DFT results

LaNiGe (P-6m2) by optPBE-vdW → volume of the conventional unit cell 64.87 Å³, number of atoms in the cell 3
radium platinum phosphide (RaPtP) (P2₁3) by DFT (r2SCAN) → volume of the conventional unit cell (12 atoms) 297.1 Å³
MgPt3Ag2 (P-3m1) by DFT (r2SCAN) → volume of the conventional unit cell (6 atoms) 95.84 Å³, volume per atom 15.97 Å³
magnesium tin zinc oxide (MgSnZn₂O₄) (P-42m) by DFT-PBE → volume of the conventional unit cell (Z = 1) 112.2 Å³
Hf2Sn2PI (P4mm) by DFT-PBE → volume of the conventional unit cell (6 atoms) 136.9 Å³
zirconium tantalum titanium silicide (ZrTaTi₂Si₄) (Pm) by DFT-PBEsol → volume of the conventional unit cell 122.7 Å³, number of atoms in the cell 8, volume per atom 15.34 Å³
barium bismuth oxide (Ba₂Bi₂O₅) (P2₁/c) by DFT-PBEsol → volume of the conventional unit cell 331.3 Å³, number of formula units Z 2, volume per atom 18.41 Å³
Nb₄Pt intermetallic (C2/m) by DFT-PBEsol → volume of the conventional unit cell (10 atoms) 167.8 Å³